When NiPtAl3 (space group P3m1, #156) is calculated with r2SCAN meta-GGA, the volume is 14.8 Å³ per atom.